## C₂BiSbO₆ [R3m, no. 160]
r2SCAN+rVV10 results
remark: doubtful: the cell and its end members may not have kept one structure
mixing enthalpy with respect to R-3m CBiO₃ and R-3m CSbO₃: 0.285 meV per atom